First-principles data

When NaCa3Sb2H (Immm, orthorhombic) is calculated with r²SCAN+rVV10, the hole mass (along a) is 0.18 m_e, the hole mass (along b) is 2.4 m_e and the hole mass (along c) is 3.2 m_e.
When amorphous 51.7HfO2-33.3BaO-10.9Al2O3-4Ta2O5 (mol%) is calculated with r²SCAN with HSE06's shift (remark: a learned potential made the glass), the calculated Tauc gap is 5.346 eV and the refractive index at 633 nm is 1.917.
When KInH2F4 (I422) is calculated with PET-MAD-S 1.6 (machine-learned potential), the lowest optical phonon at the zone centre (negative if imaginary) is -48.10 cm⁻¹.
We ran r²SCAN+rVV10 on MnGe6Se8 (R-3) and found that its shear modulus is 15.2 GPa, its Young's modulus is 38.4 GPa, its Poisson ratio is 0.27, its density is 5.04 g/cm³, its hydrostatic bulk modulus is 22.8 GPa and its universal anisotropy index is 4.8.
We ran r²SCAN+U+rVV10 on TlMnCl3 (Pnma, orthorhombic) and found that its mean electron mass is 0.59 m_e.
We ran r²SCAN on SrFe2P2 (I4/mmm, tetragonal) and found that its electrons per atom (filled shells, Fe 3d) is 6.8, its band centre from the Fermi level (filled shells, Fe 3d) is -2.78 eV, its electrons per atom (filled shells, P 3p) is 4.2 and its band centre from the Fermi level (filled shells, P 3p) is -3.90 eV.
We ran r²SCAN+rVV10 on AlSnTe3 (P-31m, trigonal) and found that its energy of formation is -0.3 eV/atom.
When Pu3Br3Cl5 (P-62m, hexagonal) is calculated with HSE06, the calculated band gap is 0.2 eV.
We ran r²SCAN on LaTeF (P63/mmc, hexagonal) and found that its mean electron mass is 0.34 m_e.
We ran r²SCAN on Fe3Al9Si (P63/mmc, hexagonal) and found that its field gradient Vzz (Fe) is -2.83 ×10²¹ V/m², its field gradient's asymmetry (Fe) is 0.76, its field gradient Vzz (Si) is -3.51 ×10²¹ V/m² and its field gradient's asymmetry (Si) is 0.00.
We ran r²SCAN on RuTeSe (P21/c, monoclinic) and found that its electrons per atom (filled shells, Se 4p) is 4.3 and its band centre from the valence band top (filled shells, Se 4p) is -4.07 eV.
When Cu2CdGeSe4(001)/ZnGeAs2(100) is calculated with r²SCAN+rVV10 with HSE06 band edges, the valence offset (film less substrate) is -0.99 eV and the conduction offset (film less substrate) is -1.18 eV.
When an AlGeP(10-11) slab (P3m1, trigonal) (terminated by a half-occupied layer of P over Al and, on the other side, terminated by a half-occupied layer of P over Ge) is calculated with r²SCAN, the mean surface energy is 1.37 J/m² and the mean tensile surface stress averaged over directions is 1.1 N/m.
In the lab, Ga3O3(PO4) (R3m) shows a density of 4.843 g/cm³ (trigonal, calculated from X-ray cell). We ran r²SCAN on Ga3O3(PO4) (R3m, rhombohedral) and found that its shear modulus is 67.6 GPa, its Young's modulus is 179 GPa, its Poisson ratio is 0.33, its density is 4.81 g/cm³, its hydrostatic bulk modulus is 172 GPa and its universal anisotropy index is 0.13.
When TlMg2InCl6 (C2/c, monoclinic) is calculated with r²SCAN+rVV10, the energy of formation is -1.7 eV/atom.
When Tutton salt Tl2Ni(SeO4)2·6H2O is calculated with r²SCAN+U, the volume is 11 Å³/atom.